Calculated properties

Cl4 F2 Rb2 Si1 (space group C2/m) | r2SCAN0 | cell volume: 447.6 Å³ | number of formula units Z: 2
C2 Cs2 N7 Na3 (space group Fmm2) | DFT (PBEsol) | unit cell volume (56 atoms): 898.8 Å³
Au1 Ni8 Pt8 Sc4 Zn3 (space group Fmm2) | DFT (PBEsol) | conventional cell volume (Z = 4): 1389 Å³ | volume per atom: 14.47 Å³
Cu1 Hg1 O2 (space group C2/m) | r2SCAN+U+rVV10 | unit cell volume: 105.0 Å³ | number of atoms in the cell: 8
O4 V1 W1 (space group Pc) | SevenNet-l3i5 (machine-learned potential) | unit cell volume: 129.7 Å³ | number of atoms in the cell: 12
Ca1 O5 Pb1 Te1 Ti2 (space group Amm2) | DFT (PBE) | unit cell volume (20 atoms): 352.3 Å³
Al1 Ce5 (space group P6/mmm) | r2SCAN meta-GGA | volume of the conventional unit cell (Z = 1): 156.5 Å³ | volume per atom: 26.08 Å³
monoclinic CePO4 | r2SCAN0 | unit cell volume (24 atoms): 298.6 Å³
O1 Se1 U1 (space group P4/nmm) | r2SCAN+rVV10 | unit-cell volume (Z = 2): 106.7 Å³
HfZrNi2Ge4 (space group P4mm) | MACE-MPA-0 (machine-learned potential) | volume of the unit cell: 129.9 Å³ | number of formula units Z: 1
Al1 As1 O4 (space group I-4) | MACE-MPA-0 (machine-learned potential) | unit cell volume: 211.2 Å³ | number of formula units Z: 2
Ag4 Ga4 S1 Se6 Te1 (space group P1) | PET-OMat-S (machine-learned potential) | conventional cell volume (16 atoms): 425.9 Å³
Ir3 Ru1 Sr8 (space group Pm-3m) | OFR2 | conventional cell volume (Z = 1): 369.2 Å³ | volume per atom: 30.77 Å³
Cd1 Hg2 S4 Sn1 (space group P4/mmm) | DFT (PBEsol) | unit cell volume: 167.3 Å³ | number of formula units Z: 1
Mo1 Ti1 V2 (space group Immm) | r2SCAN+rVV10 | unit cell volume: 116.6 Å³ | number of atoms in the cell: 8
NbWTi2O8 (space group P2/m) | DFT (PBE) | unit-cell volume: 134.5 Å³ | number of atoms in the cell: 12
Al3 B2 In1 P6 (space group P3m1) | PET-OMat-S (machine-learned potential) | volume of the conventional unit cell: 221.7 Å³ | number of atoms in the cell: 12
Mg2SiGePSb3 (space group P1) | DFT (PBEsol) | unit cell volume (8 atoms): 222.5 Å³
Cu1 Si1 Sr1 (space group Immm) | r2SCAN meta-GGA | volume of the unit cell: 271.9 Å³ | number of atoms in the cell: 12
Hf3 Pt5 (space group Pbam) | DFT (PBEsol) | volume of the unit cell (Z = 2): 274.2 Å³
Mg2 S1 Se1 (space group Fmm2) | LAK | volume of the unit cell: 977.3 Å³ | number of formula units Z: 8 | volume per atom: 30.54 Å³
P2 Pd2 Sr1 (space group I4/mmm) | DFT-LDA | cell volume V (10 atoms): 168.0 Å³
C8 Hf5 U3 (space group C2/m) | DFT (PBEsol) | volume of the conventional unit cell: 844.8 Å³ | number of formula units Z: 4
Zr3N (space group P6322) | rev-vdW-DF2 | cell volume V (8 atoms): 144.4 Å³ | volume per atom: 18.05 Å³
Cu3 Si1 Te1 (space group P21) | r2SCAN+rVV10 | unit-cell volume (Z = 16): 1387 Å³
Cs1 Tb1 Te4 (space group P4/nbm) | r2SCAN+rVV10 | cell volume V: 442.0 Å³ | number of formula units Z: 2
Y2Pt3PdCd2 (space group P3m1) | PET-OMAD-S (machine-learned potential) | cell volume (Z = 1): 156.3 Å³
Sb4 Te1 (space group P-3m1) | r2SCAN+D4 | cell volume V: 1292 Å³ | number of formula units Z: 8
C1 O1 Zr2 (space group P63/mmc) | r2SCAN meta-GGA | unit-cell volume (Z = 4): 203.4 Å³ | volume per atom: 12.71 Å³
Au2 Gd1 Zn1 (space group Fm-3m) | r2SCAN meta-GGA | volume of the unit cell: 319.2 Å³ | number of formula units Z: 4 | volume per atom: 19.95 Å³
Ga1 Se1 (space group P-6m2) | PBE+D3(BJ) | unit-cell volume (8 atoms): 195.3 Å³
Mg4 S2 Se1 Te1 (space group I-42m) | DFT (PBEsol) | cell volume V: 413.4 Å³ | number of formula units Z: 2 | volume per atom: 25.84 Å³